1. blödite-type Na$_{2}$Co(SO$_{4}$)$_{2}$·4H$_{2}$O: r²SCAN+U net magnetic moment 3.0 μB per formula unit
2. Sn$_{2}$WF$_{8}$ (tin tungsten fluoride) in No. 12: r²SCAN+U+rVV10 net magnetic moment 2.00 μB per formula unit
3. Ta$_{4}$Co$_{4}$Si$_{7}$ (tantalum cobalt silicide) in No. 139: r²SCAN (remark: the magnetic order is undecided) net magnetic moment 0.00 μB per formula unit
4. Rh$_{3}$TlB$_{2}$ (rhodium thallium boride) in No. 187: r²SCAN+rVV10 net magnetic moment 0.00 μB per formula unit
5. MnCaCl4 in P2/m, No. 10: r²SCAN+rVV10+SOC (remark: other calculations of this phase find no net moment) net magnetic moment 5.00 μB per formula unit
6. ErZnSi (erbium zinc silicide) in No. 194: r²SCAN (remark: 4f moments left out) net magnetic moment 0.00 μB per formula unit
7. Co-Pt-Cu compound Co$_{3}$Pt$_{2}$Cu$_{2}$ in No. 12: HSE (remark: another spin order may be lower) net magnetic moment 6.82 μB per formula unit
8. Ti-Sn compound Ti$_{13}$Sn$_{3}$ in No. 6: r²SCAN net magnetic moment 0.00 μB per formula unit
9. PbCrO(BO3) in Pnma: r²SCAN net magnetic moment 0.00 μB per formula unit
10. Ag$_{2}$MnNiF$_{7}$ (silver manganese nickel fluoride) in No. 74: r²SCAN (remark: another spin order may be lower) net magnetic moment 6.00 μB per formula unit
11. lanthanum manganite (LaMnO$_{3}$) in No. 127: r²SCAN net magnetic moment 4.0 μB per formula unit
12. Co$_{3}$Ag$_{2}$B$_{2}$ (cobalt silver boride) in No. 55: GGA-PBE net magnetic moment 0.00 μB per formula unit
13. W$_{2}$Ir$_{3}$B$_{5}$ (tungsten iridium boride) in No. 187: r²SCAN net magnetic moment 0.00 μB per formula unit
14. Sr$_{2}$MnOF$_{6}$ in No. 9: r²SCAN (remark: another spin order may be lower) net magnetic moment 3.0 μB per formula unit
15. BaSnCl4 in Amm2: r²SCAN net magnetic moment 0.00 μB per formula unit
16. RhPd$_{23}$Sb$_{12}$Te$_{12}$ in No. 146: r²SCAN net magnetic moment 0.00 μB per formula unit
17. B2 CeMg in Pm-3m: DFT-LDA (remark: other calculations of this phase find no net moment) net magnetic moment 0.76 μB per formula unit
18. Hf$_{3}$PtC (hafnium platinum carbide) in No. 63: r²SCAN net magnetic moment 0.00 μB per formula unit
19. Ag$_{2}$TlFeS$_{4}$ (silver thallium iron sulfide) in No. 82: PBEsol+SOC (remark: another spin order may be lower) net magnetic moment 4.29 μB per formula unit
20. CrIrF$_{6}$ (chromium iridium fluoride) in No. 148: r²SCAN+U net magnetic moment 3.00 μB per formula unit
21. IrB3 in P63/mmc: r²SCAN net magnetic moment 0.00 μB per formula unit
22. Mg2CdO3 in Immm: r²SCAN net magnetic moment 0.00 μB per formula unit
23. Ba2CaGa2N4 in Pnna: r²SCAN+rVV10 net magnetic moment 0.00 μB per formula unit
24. Zn3Al2S6 in R3: r²SCAN+rVV10 net magnetic moment 0.00 μB per formula unit
25. LiVTiSe4 in Cm: r²SCAN net magnetic moment 2.02 μB per formula unit
26. tetradymite (Bi$_{14}$Te$_{13}$S$_{8}$) in No. 148: r²SCAN+D4 net magnetic moment 0.00 μB per formula unit
27. LaAu3Si2 in Cmcm: r²SCAN net magnetic moment 0.00 μB per formula unit
28. La-Ni-Pb compound LaNiPb in No. 194: r²SCAN net magnetic moment 0.64 μB per formula unit
29. TiVGeC in No. 164: r²SCAN net magnetic moment 0.00 μB per formula unit
30. Nb-Co compound NbCo$_{2}$ in No. 63: r²SCAN (remark: another spin order may be lower) net magnetic moment 3.80 μB per formula unit
31. LiPt2Al4 in R-3m: r²SCAN net magnetic moment 0.00 μB per formula unit
32. Tb-Mg compound TbMg$_{7}$ in No. 229: GGA-PBE (remark: 4f moments left out) net magnetic moment 0.00 μB per formula unit